Computed values

r2SCAN+D3(BJ) run on Fr2KIBr2 (space group C2/m) finished: volume of the unit cell (Z = 4) = 1152 Å³, volume per atom = 47.99 Å³
GGA-PBEsol run on TaRu5Si4 (space group P4/mmm) finished: volume of the unit cell = 129.1 Å³, number of formula units Z = 1, volume per atom = 12.91 Å³
optB88-vdW run on Bi2S2Te (space group R3m) finished: volume of the unit cell (hexagonal axes) = 444.4 Å³, number of atoms in the cell = 15
HSE run on MnNiAl2 (space group P4/mmm) (remark: doubtful) finished: volume of the unit cell (Z = 1) = 54.75 Å³
EAM (force field) run on AgPtCuAl (space group Pmmm) finished: volume of the unit cell = 58.49 Å³, number of atoms in the cell = 4
optB88-vdW run on aluminum antimonide (space group F-43m) finished: volume of the unit cell = 245.2 Å³, number of atoms in the cell = 8
GGA-PBE run on zinc germanium nitride (space group R-3m) finished: volume of the unit cell (hexagonal axes, Z = 3) = 118.4 Å³
GGA-PBEsol run on Nb2Ni2Zn3 (space group C2/m) finished: volume of the unit cell = 193.0 Å³, number of atoms in the cell = 14, volume per atom = 13.79 Å³
GGA-PBE run on InAlSe3 (space group R3c) finished: volume of the unit cell (hexagonal axes, Z = 6) = 706.6 Å³, volume per atom = 23.55 Å³
r2SCAN+rVV10 run on C4H14Cl2N2Pd (space group P21/c) finished: volume of the unit cell (Z = 2) = 446.2 Å³, volume per atom = 9.700 Å³
PET-OMat-S (machine-learned potential) run on Ni2AlSb (space group Pmn21) finished: volume of the unit cell (Z = 2) = 118.5 Å³, volume per atom = 14.82 Å³
r²SCAN run on Mn2CdZnO4 (space group I-42m) (remark: not the ground state) finished: volume of the unit cell = 216.9 Å³, number of formula units Z = 2